{"compound": "monoclinic GeSc6Se5", "space_group": "No. 12", "method": "r2SCAN meta-GGA", "elastic constant (C11) [GPa]": 146, "elastic constant (C12) [GPa]": 45.7, "elastic constant (C13) [GPa]": 58.4, "elastic constant (C22) [GPa]": 146, "elastic constant (C23) [GPa]": 60.1, "elastic constant (C33) [GPa]": 132}
{"compound": "SmCrO3", "space_group": "Pnma", "system": "(121) surface", "method": "r2SCAN meta-GGA", "remark": "on (121), N next to Cr and Sm, H to O", "energy of NH3's fragments side by side in r2SCAN [eV]": -1.05}
{"compound": "ZrTaC", "space_group": "R3m", "method": "HSE06 hybrid DFT", "volume [Å³ per atom]": 15.3}
{"compound": "hexagonal Cu5Sc", "space_group": "No. 191", "method": "SevenNet-0 (machine-learned potential)", "remark": "without LO-TO splitting", "highest zone-center phonon [cm⁻¹]": 311}
{"compound": "trigonal La3S2Se", "space_group": "No. 164", "method": "r2SCAN+rVV10", "plasma frequency [eV]": 4.74, "rms Fermi velocity [×10⁵ m/s]": 6.27, "resistivity times mean free path [×10⁻¹⁶ Ω m²]": 14.8, "lowest plasma frequency [eV]": 4.65, "highest plasma frequency [eV]": 4.91, "resistivity times mean free path along best axis [×10⁻¹⁶ Ω m²]": 14.3}
{"compound": "rhombohedral IrMnS3", "space_group": "No. 148", "method": "r2SCAN meta-GGA", "elastic constant (C15) [GPa]": -11.2}
{"compound": "cubic RuSiV6", "space_group": "No. 200", "method": "r2SCAN meta-GGA", "states at the Fermi level per eV per atom of its element (V 3d)": 0.83, "states at the Fermi level per eV per atom of its element (Ru 4d)": 0.27, "states at the Fermi level per eV per atom of its element (Si 3p)": 0.097}
{"compound": "monoclinic BiSc4SnTe2", "space_group": "No. 10", "method": "r2SCAN+rVV10", "colour CIELAB (L*)": 70, "colour CIELAB (a*)": 1, "colour CIELAB (b*)": 3, "colour CIELAB (C*)": 3}
{"compound": "triclinic ordered CuIn0.75Al0.25Se2", "space_group": "No. 1", "method": "r2SCAN + spin-orbit coupling", "remark": "The undoped crystal's own electrons and holes change the coefficient by 10 μV/K or more up to 10¹⁹ per cm³ at 600 K and up to 10²⁰ at 900 K, and the second set's often at heavier doping and lower temperature too. Those values, of which some even have their sign reversed, hang on the gap, and on giving electrons and holes the same relaxation time. r2SCAN usually makes a gap too narrow. HSE06 gives these bands a gap of 1.01 eV", "undoped conductivity over relaxation time (best conducting, 300 K) [×10¹⁸ per Ω m s]": 0.0046, "undoped conductivity over relaxation time (best conducting, 600 K) [×10¹⁸ per Ω m s]": 0.23, "undoped conductivity over relaxation time (best conducting, 900 K) [×10¹⁸ per Ω m s]": 1.0, "undoped conductivity over relaxation time (second, 300 K) [×10¹⁸ per Ω m s]": 0.0046, "undoped conductivity over relaxation time (second, 600 K) [×10¹⁸ per Ω m s]": 0.23, "undoped conductivity over relaxation time (second, 900 K) [×10¹⁸ per Ω m s]": 1.0}
{"compound": "cubic AlBa2O6Sb", "space_group": "No. 225", "method": "r2SCAN meta-GGA", "rms displacement along one axis at 298 K (Ba) [Å]": 0.063, "rms displacement along one axis at 298 K (Al) [Å]": 0.067, "rms displacement along one axis at 298 K (Sb) [Å]": 0.048, "rms displacement along one axis at 298 K (O) [Å]": 0.073}
{"compound": "tetragonal Al2Au2Ca", "space_group": "No. 139", "method": "r2SCAN meta-GGA", "mean Bader charge (Ca) [e]": 1.46, "mean Bader charge (Au) [e]": -2.44, "mean Bader charge (Al) [e]": 1.71}
{"compound": "orthorhombic AsO5V", "space_group": "No. 62", "system": "holes", "method": "HSE06 + spin-orbit coupling", "highest power factor over relaxation time (300 K) [×10¹⁰ W/(m K² s)]": 13, "highest power factor over relaxation time (600 K) [×10¹⁰ W/(m K² s)]": 23, "highest power factor over relaxation time (900 K) [×10¹⁰ W/(m K² s)]": 28}
{"compound": "orthorhombic ordered Sn0.25Ge0.25Si0.5", "space_group": "No. 63", "method": "r2SCAN meta-GGA", "calculated band gap [eV]": 0.00}
{"compound": "tetragonal AuORb(110) slab", "space_group": "No. 139", "system": "top layer Rb2AuO2, then 2 Au", "method": "r2SCAN meta-GGA", "outer atoms move out from slab middle (O) [Å]": 0.00, "outer atoms move out from slab middle (Au) [Å]": 0.01, "outer atoms move out from slab middle (Rb) [Å]": 0.06}
{"compound": "monoclinic Bi6O15P2Zn", "space_group": "No. 5", "system": "O self-interstitial", "method": "r2SCAN with HSE06 band edges", "transition level above valence band (0/-2) [eV]": 1.42, "transition level below conduction band (0/-2) [eV]": 2.63}
{"compound": "monoclinic CuMg17Zn11", "space_group": "No. 8", "method": "r2SCAN meta-GGA", "field gradient Vzz (Cu) [×10²¹ V/m²]": -1.09, "field gradient's asymmetry (Cu)": 0.17, "quadrupole coupling size (Cu) [MHz]": 5.81, "highest NQR line (Cu) [MHz]": 2.92}
{"compound": "diamond cubic Si", "space_group": "Fd-3m", "system": "S on Si's site next to a vacancy of Si", "method": "HSE06 hybrid DFT", "net spin moment (charge +1) [μB]": 1, "net spin moment (charge -1) [μB]": 1}
{"compound": "Cu2CdGeTe4", "space_group": "I-42m", "method": "r2SCAN+rVV10", "formation energy [eV per atom]": -0.20}
{"compound": "cubic Li4ScSn", "space_group": "No. 216", "method": "r2SCAN-L", "formation energy [eV per atom]": -0.12}
{"compound": "rhombohedral Mg4MnN8Nb3", "space_group": "No. 166", "method": "r2SCAN meta-GGA", "width of hyperbolic range [eV]": 0.26, "mean interband ε2 from 800 to 2500 nm": 5.2}
{"compound": "monoclinic RhSi2Y2", "space_group": "No. 12", "method": "r2SCAN meta-GGA", "shear modulus [GPa]": 72, "Young's modulus [GPa]": 177}
{"compound": "hexagonal ErGe6Mn6", "space_group": "No. 191", "method": "r2SCAN meta-GGA", "mean Bader basin volume (Er) [Å³]": 14.4, "mean Bader basin volume (Mn) [Å³]": 11.7, "mean Bader basin volume (Ge) [Å³]": 17.2}
{"compound": "trigonal AlGeP", "space_group": "No. 156", "method": "r2SCAN + spin-orbit coupling", "remark": "The undoped crystal's own electrons and holes change the coefficient by 10 μV/K or more up to 10¹⁸ per cm³ at 900 K, and the second set's often at heavier doping and lower temperature too. Those values hang on the gap, and on giving electrons and holes the same relaxation time. r2SCAN usually makes a gap too narrow. HSE06 gives these bands a gap of 1.20 eV", "undoped Seebeck coefficient (a, 600 K) [μV/K]": 130, "undoped Seebeck coefficient (a, 900 K) [μV/K]": 42, "undoped Seebeck coefficient (c, 600 K) [μV/K]": -954, "undoped Seebeck coefficient (c, 900 K) [μV/K]": -718}
{"compound": "tetragonal BiCa2O4", "space_group": "No. 141", "system": "Sb on the Bi site, substitution level 1/4", "method": "DFT (PBEsol)", "density of states within about 0.4 eV of the Fermi level [states/eV per atom]": 0.246}